At the HSE06 hybrid DFT level, NbTaO$_{5}$ [P4/nmm, #129] shows a volume of the conventional unit cell (Z = 2) of 197.7 Å³ and a volume per atom of 14.12 Å³.
According to PBE+D3, Sn$_{2}$AgLi$_{2}$ [I4$_{1}$/amd, #141] has a volume of the conventional unit cell (Z = 4) of 414.5 Å³.
According to rVV10, SnSe$_{2}$ [R$\bar{3}$m, #166] has a volume of the conventional unit cell (hexagonal axes, 9 atoms) of 249.0 Å³.
At the r2SCAN+U+rVV10 level, TiH$_{2}$I$_{3}$ [P6$_{3}$/mmc, #194] shows a volume of the conventional unit cell (Z = 2) of 373.3 Å³.
According to r2SCAN meta-GGA, Zn$_{2}$Ag$_{2}$Sr [I4/mmm, #139] has a volume of the conventional unit cell (Z = 2) of 216.2 Å³.
At the DFT (PBEsol) level, ordered ZnS$_{0.8}$Te$_{0.2}$ [Imm2, #44] shows a volume of the conventional unit cell of 414.9 Å³ and a number of atoms in the cell of 20.
At the SevenNet-0 (machine-learned potential) level, CrAs$_{2}$ [C2/m, #12] shows a volume of the conventional unit cell of 186.0 Å³ and a number of atoms in the cell of 12.
At the PET-OMat-S (machine-learned potential) level, In2Sc3Al3N8 [Pm] shows a volume of the conventional unit cell of 212.2 Å³ and a number of atoms in the cell of 16.
According to HSE12s, CrV$_{3}$Zr$_{2}$ [R$\bar{3}$m, #166] has a volume of the conventional unit cell (hexagonal axes, 18 atoms) of 286.0 Å³ and a volume per atom of 15.89 Å³.
According to r2SCAN+rVV10, skutterudite Ir$_{2}$Sn$_{3}$Te$_{3}$ has a volume of the conventional unit cell (hexagonal axes, 96 atoms) of 2464 Å³ and a volume per atom of 25.67 Å³.
According to PET-OMAD-S (machine-learned potential), Ge$_{6}$S$_{2}$SeTe$_{3}$ [Pmmm, #47] has a volume of the conventional unit cell of 276.3 Å³ and a number of atoms in the cell of 12.
According to DFT (PBE), CaHfB$_{2}$O$_{6}$ [R$\bar{3}$c, #167] has a volume of the conventional unit cell (hexagonal axes) of 699.6 Å³ and a number of formula units Z of 6.
At the r2SCAN meta-GGA level, AlAsO4 [Cmcm] shows a volume of the conventional unit cell (24 atoms) of 251.3 Å³.
According to EAM (force field), CoTa$_{4}$ [Ibam, #72] (remark: doubtful: it relaxed to a cell whose proportions differ from the given one's by over 8%) has a volume of the conventional unit cell of 321.7 Å³ and a number of atoms in the cell of 20.
At the r2SCAN meta-GGA level, Gd$_{5}$Sr$_{2}$As$_{3}$Te$_{4}$ [I4/mmm, #139] shows a volume of the conventional unit cell (28 atoms) of 840.3 Å³ and a volume per atom of 30.01 Å³.
At the rev-vdW-DF2 level, Ta4Te3S5 [Pm] shows a volume of the conventional unit cell of 266.5 Å³ and a number of formula units Z of 1.
According to DFT-LDA, Al$_{5}$P$_{3}$As$_{2}$ [R3m, #160] has a volume of the conventional unit cell (hexagonal axes) of 627.6 Å³ and a number of formula units Z of 3.
According to r2SCAN+SOC, half-Heusler RhThSb has a volume of the conventional unit cell of 301.2 Å³ and a number of atoms in the cell of 12.
According to mBEEF, Bi$_{2}$OS$_{2}$ [Ibam, #72] has a volume of the conventional unit cell of 449.6 Å³ and a number of formula units Z of 4.
At the PET-OMat-S (machine-learned potential) level, TlFe$_{6}$Ge [P4/mmm, #123] shows a volume of the conventional unit cell of 104.9 Å³ and a number of atoms in the cell of 8.
At the EAM (force field) level, Cu$_{4}$NiPt$_{5}$ [P4/mmm, #123] shows a volume of the conventional unit cell of 127.5 Å³, a number of formula units Z of 1 and a volume per atom of 12.75 Å³.
At the revPBE level, Ni2ZnGe [Fm-3m] shows a volume of the conventional unit cell of 200.5 Å³ and a number of formula units Z of 4.
At the RPBE level, face-centered cubic Au shows a volume of the conventional unit cell (4 atoms) of 75.14 Å³.
At the r2SCAN meta-GGA level, ordered NiGe$_{0.5}$Si$_{0.5}$ [P2$_{1}$, #4] shows a volume of the conventional unit cell (8 atoms) of 95.65 Å³.